Calculated properties

Q: What does r²SCAN give for Y2ZrBe4S (R-3m)?
A: The volume of the unit cell (hexagonal axes, 24 atoms) is 397.4 Å³ and the volume per atom is 16.56 Å³.

Task: estimate the r²SCAN result for In2MoTeO8 (Cmmm).
Answer: conventional cell volume (24 atoms) 296.9 Å³

Q: What does MACE-MPA-0 (machine-learned potential) give for Li2AuBi (F-43m)?
A: The conventional cell volume (16 atoms) is 314.0 Å³.

Task: estimate the revTPSS result for fluorite-type Ga2Au.
Answer: cell volume V 225.0 Å³ and number of formula units Z 4

Q: What does WC give for rock-salt sodium fluoride (Fm-3m)?
A: The unit-cell volume (8 atoms) is 100.3 Å³ and the volume per atom is 12.54 Å³.

Task: estimate the MACE-MPA-0 (machine-learned potential) result for MgSc2Ga2 (P4/mbm).
Answer: volume of the conventional unit cell (Z = 2) 201.4 Å³

Task: estimate the SevenNet-0 (machine-learned potential) result for sudburyite (palladium antimonide) (P63/mmc).
Answer: unit cell volume (Z = 2) 84.38 Å³

Q: What does PET-MAD-S 1.6 (machine-learned potential) give for Li2RhAl (F-43m)?
A: The unit cell volume is 211.4 Å³, the number of atoms in the cell is 16 and the volume per atom is 13.21 Å³.

Task: estimate the GGA-PBEsol result for indium fluoride (Pm-3m).
Answer: unit cell volume 71.24 Å³ and number of atoms in the cell 4

Q: What does rVV10 give for Sn4N4At3Br (Fmm2)?
A: The unit-cell volume is 1217 Å³ and the number of atoms in the cell is 48.

Q: What does GGA-PBEsol give for SnGeSi2O8 (Cmm2)?
A: The conventional cell volume is 221.7 Å³ and the number of atoms in the cell is 24.

Q: What does MACE-MPA-0 (machine-learned potential) give for Cu2ZrAs2 (P-3m1)?
A: The unit cell volume is 86.54 Å³ and the number of atoms in the cell is 5.

Task: estimate the GGA-PBEsol result for Lu2Ba2O5 (Ima2).
Answer: unit cell volume 628.5 Å³ and number of atoms in the cell 36

Task: estimate the r2SCAN+rVV10 result for Cd5Mg19Te23 (Amm2).
Answer: cell volume V 3091 Å³ and number of atoms in the cell 94

Q: What does PET-MAD-S 1.6 (machine-learned potential) give for LaSc4 (I4/m)?
A: The unit-cell volume (Z = 2) is 272.7 Å³ and the volume per atom is 27.27 Å³.

Task: estimate the r²SCAN result for ZnPt3Sc2 (P21/m).
Answer: unit cell volume 208.9 Å³ and number of formula units Z 2

Task: estimate the r²SCAN result for AlIn2ScN4 (Amm2).
Answer: unit cell volume 222.7 Å³, number of formula units Z 2 and volume per atom 13.92 Å³

Q: What does BKS (force field) give for silica (Pna21) (remark: doubtful: it relaxed to a cell whose proportions differ from the given one's by over 8%)?
A: The volume of the unit cell (Z = 4) is 178.6 Å³ and the volume per atom is 14.88 Å³.

Task: estimate the r²SCAN result for ZnBe2As2 (P3m1).
Answer: unit cell volume (Z = 1) 91.67 Å³ and volume per atom 18.33 Å³

Task: estimate the r2SCAN+rVV10 result for ZnAu2Pd (P4mm).
Answer: cell volume 62.68 Å³, number of atoms in the cell 4 and volume per atom 15.67 Å³

Q: What does r²SCAN give for Pd2RbGe2 (I4/mmm)?
A: The volume of the unit cell (Z = 2) is 244.3 Å³.

Q: What does N12 give for AlHgRbF6 (P312)?
A: The cell volume V is 157.7 Å³ and the number of formula units Z is 1.

Q: What does PBEsol+D3(BJ) give for α-quartz GeO2 (P3121)?
A: The unit cell volume is 118.2 Å³ and the number of formula units Z is 3.

Task: estimate the r²SCAN result for Ca5Ba (P-62m).
Answer: cell volume V (6 atoms) 279.3 Å³

Task: estimate the MACE-MPA-0 (machine-learned potential) result for SnGeO4 (P2).
Answer: unit cell volume 292.7 Å³ and number of atoms in the cell 18

Task: estimate the r2SCAN+rVV10 result for ScRbTe2 (P-3m1).
Answer: cell volume (Z = 1) 135.5 Å³

Task: estimate the r²SCAN result for IrK2RbO2 (Pnnm).
Answer: unit cell volume (12 atoms) 281.2 Å³

Q: What does rev-vdW-DF2 give for Ga2Ag2Se3Te (P3m1)?
A: The conventional cell volume is 430.0 Å³ and the number of atoms in the cell is 16.

Q: What does SCAN give for Nb2PbLi2O7 (I4/mmm)?
A: The cell volume (Z = 2) is 286.8 Å³.

Task: estimate the r²SCAN result for NbAuSr2O6 (P21/c).
Answer: volume of the unit cell (Z = 2) 271.6 Å³

Q: What does r²SCAN give for PdEu2H6 (I4/mmm)?
A: The cell volume V is 194.2 Å³, the number of formula units Z is 2 and the volume per atom is 10.79 Å³.

Q: What does r²SCAN give for Fe3Pt2Ni5 (P4/mmm)?
A: The unit cell volume is 120.9 Å³ and the number of atoms in the cell is 10.